Computed values

Zr3AuO in Cmcm / DFT (r2SCAN) / free path beyond which half of the heat is carried at 300 K by the Boltzmann equation in r2SCAN: 40.5 nm / share of the heat-carrying phonons' scattering that is by four-phonon collisions at 300 K by the Boltzmann equation in r2SCAN: 5.2 % / rise in the lattice thermal conductivity in r2SCAN at 300 K with one isotope of each element: 1.11 %
tetragonal Cu3SbTe4 in I-42m / r2SCAN+rVV10 / free path beyond which half of the heat is carried at 300 K by the Boltzmann equation in r2SCAN: 73.6 nm / share of the heat-carrying phonons' scattering that is by four-phonon collisions at 300 K by the Boltzmann equation in r2SCAN: 16.1 %